Computed values

compound & space group & functional & E_above_hull [meV per atom] & cohesive energy E_c [eV atom⁻¹] & electronic density of states at the Fermi level N(E_F) [per eV per atom] & bare electronic specific heat coefficient γ [mJ/(mol K²)] & mass per unit volume [g/cm3] \\
\hline
monoclinic NiSiAsP2 & Cm & r²SCAN & 74 & 4.03 & 0.28 & 3.35 & 4.55 \\